Compound  Space group  System  lab value  Method  Electronic heat capacity coefficient [mJ/(mol K²)]
Hf2VIn  #123  -  -  PBEsol+DMFT  17.104
Ti2WCu6  #191  at 4.5 GPa  -  PBEsol+DMFT  8.676
Ti2MoSeTe5  #8  -  -  PBEsol+DMFT  25.389
SrPd2P4  #139  -  -  PBEsol+DMFT  2.541
VCr4Al  P4/mmm  (101) surface, 5.5 Å film  -  PBEsol+DMFT  18.330
Ti6HfAl  P-6m2  +1% biaxial strain in the (0001) plane  -  PBEsol+DMFT  22.168
Rh6CoPt2  -  (100) film, about 11 Å thick (on the ordered crystal's own axes)  -  PBEsol+DMFT  65.619
MoIn  #11  -  -  PBEsol+DMFT  3.494
NbFeCoSi  F-43m  -  -  PBEsol+DMFT  33.420
Ta3Mn8Mg  #156  lattice parameters set to Ta3Mn8Zn values  -  PBEsol+DMFT  44.81
MnFe  #164  -  -  PBEsol+DMFT  8.132
CoRu2Ag  #123  lattice parameters set to CoRu2Cu values  -  PBEsol+DMFT  22.588
HfTi2N  Cmc21  -  -  PBEsol+DMFT  5.996
ZrNbFe4  #216  -  -  PBEsol+DMFT  45.786
TiTaFeCo  #216  biaxial ε_∥ = -1%, (001) plane  -  PBEsol+DMFT  21.116
Pd  -  uniaxial [111] strain of +1.6%  unstrained Pd (Fm-3m): Sommerfeld coefficient = 9.42 mJ/(mol K²) (low-temperature calorimetry)  PBEsol+DMFT  6.733
TiPd5P  #123  -  -  PBEsol+DMFT  8.729
Co3Pt2PdNi2  Pmmm  -  -  PBEsol+DMFT  178.88
TaW2NbP4  P-6m2  -  -  PBEsol+DMFT  8.320
Fe2Co4Pd  R3m  -  -  PBEsol+DMFT  108.57
LuCo2Ge2  #139  -  -  PBEsol+DMFT  8.555
TaNbP2 (0 1 0)  #7  4.7 Å slab  -  PBEsol+DMFT  2.312
Nb2MoIn9  Fmmm  -  -  PBEsol+DMFT  23.40
MnAl2Ge (0 0 1)  #63  3.9 Å slab  -  PBEsol+DMFT  11.480